Calculated properties

compound  space group  functional  result
t-zirconia  -  r²SCAN+rVV10  volume of the unit cell (6 atoms) 67.20 Å³; volume per atom 11.20 Å³
Bi₄ZnCdS₈  I4̄, No. 82  DFT (PBE)  volume of the unit cell 751.7 Å³; number of formula units Z 2